Simulation summary

| compound | space group | system | theory | relaxation volume of one Br interstitial [Å^3] | change in total magnetic moment of the cell on adding one Br atom [μ_B] |
|---|---|---|---|---|---|
| La₅RhGa₂ | Pbam, orthorhombic | interstitial bromine atom (Brᵢ) | r²SCAN | 15.0 | 0.00 |